First-principles data

Sn2Se3 (P-3m1)
functional: DFT (r2SCAN)
line resistivity at 8 nm linewidth and 300 K (square cross-section, r2SCAN): 140.2 μΩ·cm